DFT results

| Crystal | Symmetry | Functional | Remark | Result |
|---|---|---|---|---|
| 2H-LiNbSe₂ | - | r2SCAN+rVV10 | - | total magnetization per formula unit 0.00 μ_B |
| Sc3Zn3Al2 | Cmcm | DFT-r2SCAN | - | net moment per formula unit 0.58 μB |
| NdPtCuGe₂ | P4/nmm | DFT-PBE | 4f moments left out | total spin moment 0.00 μB per formula unit |
| manganese gallium oxide (MnGa₂O₄) | C2/m | vdW-DF-cx | not the ground state | total spin moment 5.00 μB/formula unit |
| ZnIn₂SnN₄ | I4̄2m | r2SCAN+rVV10 | - | total spin moment 0.00 μB/formula unit |
| Co₂MnGe | Fm3̄m | revPBE | - | total magnetic moment per formula unit 5.0 μB |
| MnSiO3 | Pbcn | r2SCAN+U | - | total magnetic moment 0.00 μB/formula unit |
| Ba₂CdCl₂F₄ | Ccce | r2SCAN+rVV10 | - | magnetic moment 0.00 μB per formula unit |